DFT results

- CeCs$_{2}$O$_{3}$ [Cmc2$_{1}$, #36]: r2SCAN cell volume 577.4 Å³, number of atoms in the cell 24
- L21 AlFe$_{2}$Ta: LAK conventional cell volume (Z = 4) 209.1 Å³
- CoCs$_{2}$Li$_{2}$O$_{4}$ [P$\bar{1}$, #2]: r2SCAN+U unit cell volume (Z = 2) 297.9 Å³
- As$_{3}$Mn$_{2}$SbSr$_{2}$ [Imm2, #44]: r2SCAN+rVV10 unit cell volume 385.4 Å³, number of formula units Z 2, volume per atom 24.09 Å³